[PBEsol] antifluorite K2S: unit-cell volume (12 atoms) = 394.3 Å³, volume per atom = 32.86 Å³
[PBEsol] Co6Fe2Lu3Ni (space group R-3m): cell volume (hexagonal axes) = 487.1 Å³, number of formula units Z = 3
[PBE0] pyrite-type O2Si: unit cell volume (Z = 4) = 86.88 Å³
[SOGGA11-X] AlAsPTl (space group Cc): volume of the unit cell (16 atoms) = 400.2 Å³
[r2SCAN] Ir2MoSi (space group P4/mmm): unit cell volume (Z = 1) = 55.40 Å³
[SCAN] Heusler AlCo2Ta: unit cell volume = 205.0 Å³, number of atoms in the cell = 16
[LDA] CoAgSn6 (space group R-3): unit cell volume (hexagonal axes) = 553.3 Å³, number of atoms in the cell = 24
[LDA] CuPt5 (space group P4/mmm): unit-cell volume = 85.36 Å³, number of atoms in the cell = 6, volume per atom = 14.23 Å³
[PBEsol] As3B2In4Sb3 (space group C2): cell volume V (24 atoms) = 591.1 Å³
[r2SCAN] Al7MgSr2 (space group P-4m2): cell volume (10 atoms) = 227.9 Å³
[PET-MAD-S 1.6 (machine-learned potential)] GaSiZr4 (space group I422): volume of the conventional unit cell = 241.5 Å³, number of formula units Z = 2
[revTPSS] BiMgRb (space group P4/nmm): unit cell volume = 218.2 Å³, number of atoms in the cell = 6, volume per atom = 36.36 Å³
[r2SCAN+U] Fe2O5Sr2 (space group Ima2): volume of the conventional unit cell (36 atoms) = 489.6 Å³
[PET-MAD-S 1.6 (machine-learned potential)] CdS3Zn2 (space group R3): volume of the unit cell (hexagonal axes, 36 atoms) = 770.7 Å³
[optB88-vdW] ClFLi2 (space group P3m1): unit-cell volume = 61.44 Å³, number of formula units Z = 1, volume per atom = 15.36 Å³
[r2SCAN+rVV10] AsCs3 (space group P6_3/m): unit cell volume (Z = 2) = 406.5 Å³